Calculated properties

With PET-OMat-S (machine-learned potential), we obtain for cubic AgCuSrBa (F-43m) a volume of the unit cell (16 atoms) of 499.2 Å³.
With r2SCAN+U, we obtain for Na3Cr2VO6 (C2/m) a cell volume (Z = 2) of 246.7 Å³.
Calculations on cubic AuSr2 (Fm-3m) with N12 yield a conventional cell volume of 450.3 Å³ and a number of formula units Z of 4.
With PET-OMAD-S (machine-learned potential), we obtain for MoAuZn (P4mm) a unit cell volume (6 atoms) of 90.84 Å³.
Calculations on monoclinic Be3AsP (Cc) with r2SCAN+rVV10 yield a volume of the conventional unit cell of 276.8 Å³, a number of formula units Z of 4 and a volume per atom of 13.84 Å³.
Calculations on monoclinic Ga5InP3As3 (Pm) with MACE-MPA-0 (machine-learned potential) yield a unit-cell volume of 278.0 Å³ and a number of formula units Z of 1.
With r2SCAN+D4, we obtain for cubic AuLi2Sb (F-43m) a volume of the conventional unit cell of 276.9 Å³ and a number of formula units Z of 4.
With optPBE-vdW, we obtain for tetragonal CO2 (P42/mnm) a volume of the conventional unit cell (Z = 2) of 87.69 Å³.
With r2SCAN, we obtain for triclinic SnRhIn6Cu8O16 (P-1) a unit cell volume of 432.0 Å³ and a number of atoms in the cell of 32.
Calculations on Sr2AgAlAs2Se (R3m) with HSE06 yield a conventional cell volume (hexagonal axes) of 541.4 Å³, a number of formula units Z of 3 and a volume per atom of 25.78 Å³.
Calculations on monoclinic Al2GaInP2As2 (Cm) with r2SCAN+rVV10 yield a cell volume of 363.0 Å³ and a number of formula units Z of 2.
With r2SCAN, we obtain for orthorhombic Pt2MgBa2 (Immm) a unit cell volume (Z = 2) of 274.8 Å³ and a volume per atom of 27.48 Å³.
Calculations on Ti2CSi (Pmc21) with r2SCAN+D3(BJ) yield a conventional cell volume (8 atoms) of 92.90 Å³.
With r2SCAN, we obtain for monoclinic CaLaO4 (Cm) a volume of the conventional unit cell of 184.8 Å³ and a number of formula units Z of 2.
Calculations on tetragonal Pr2SbO2 (I4/mmm) with r2SCAN yield a unit-cell volume of 224.2 Å³ and a number of formula units Z of 2.
With r2SCAN, we obtain for tetragonal SnMg2LaSi (I4mm) a unit cell volume of 241.4 Å³ and a number of atoms in the cell of 10.
With PBEsol, we obtain for tetragonal AlGa2N3 (I-4m2) a cell volume V (12 atoms) of 132.9 Å³ and a volume per atom of 11.08 Å³.
With PBEsol, we obtain for LaMnGe (P4/nmm) a cell volume V of 122.6 Å³, a number of atoms in the cell of 6 and a volume per atom of 20.43 Å³.
With r2SCAN+rVV10, we obtain for monoclinic AgLi2CsPo2 (C2/m) a unit cell volume (Z = 4) of 756.0 Å³ and a volume per atom of 31.50 Å³.
With r2SCAN, we obtain for orthorhombic AuLa2Si3 (Fmmm) a unit-cell volume (48 atoms) of 1079 Å³.
With PBE, we obtain for trigonal SnPb2Se3 (P-3m1) a unit cell volume of 175.9 Å³ and a number of atoms in the cell of 6.
With LDA, we obtain for RbNa2BN2 (I4/mmm) a unit cell volume of 178.8 Å³ and a number of formula units Z of 2.
Calculations on α-quartz GeO2 (P3121) with LDA yield a unit-cell volume of 116.2 Å³ and a number of atoms in the cell of 9.
Calculations on Ag2GaBO4 (P21/c) with r2SCAN yield a unit cell volume (32 atoms) of 360.0 Å³.